{"formula": "PtHf4N3", "sg": "P63/mmc", "case": "no spin", "xc": "r2SCAN meta-GGA", "enthalpy of formation [eV per atom]": -1.61}
{"formula": "TiVB", "sg": "Cmcm, no. 63", "xc": "r2SCAN meta-GGA", "enthalpy of formation [eV per atom]": -0.58}
{"formula": "Sr2RhSbO6", "sg": "P21/c", "xc": "r2SCAN meta-GGA", "enthalpy of formation [eV per atom]": -2.13}
{"formula": "PdNi₃Si₂", "sg": "P4mm, no. 99", "xc": "MS2", "enthalpy of formation [eV per atom]": -0.47}
{"formula": "InGa₂P₂Sb", "sg": "Cm, no. 8", "xc": "AM05", "remark": "doubtful: it includes the strain energy of another functional's geometry", "enthalpy of formation [eV per atom]": -0.16}
{"formula": "ZnIn2GeO6", "sg": "P4/mmm", "xc": "MACE-MPA-0 (machine-learned potential)", "enthalpy of formation [eV per atom]": -1.12}
{"formula": "Fr₆Co₂O₅", "sg": "Cm, no. 8", "xc": "r2SCAN+U+rVV10", "enthalpy of formation [eV per atom]": -1.24}
{"formula": "ScBi3Se4Cl4", "sg": "Cm", "xc": "r2SCAN+D3(BJ)-ATM", "enthalpy of formation [eV per atom]": -1.14}
{"formula": "NbV₂Ru₃", "sg": "P4/mmm, no. 123", "xc": "r2SCAN meta-GGA", "enthalpy of formation [eV per atom]": -0.33}
{"formula": "GaAlNAs", "sg": "Cc, no. 9", "xc": "DFT (PBEsol)", "enthalpy of formation [eV per atom]": -0.54}
{"formula": "TaPt", "sg": "Pm3̄m, no. 221", "xc": "DFT (PBEsol)", "enthalpy of formation [eV per atom]": -0.29}
{"formula": "Sn₄B₂O₁₁", "sg": "P2, no. 3", "xc": "r2SCAN meta-GGA", "enthalpy of formation [eV per atom]": -2.00}